{"formula": "CaNi2O3(O2)", "sg": "Pmmn, no. 59", "xc": "r2SCAN+U", "lowest optical phonon frequency at Γ [cm⁻¹]": 90, "highest Γ-point phonon frequency without LO–TO splitting [cm⁻¹]": 837}